CuAlO₂(011̄2) [R3̄m] on CuInSe₂(110) [I4̄2d]
functional: r2SCAN+rVV10
separation work: 0.760 J m-2
minimum atom–atom distance between film and substrate: 2.29 Å
interface dipole: -0.390 eV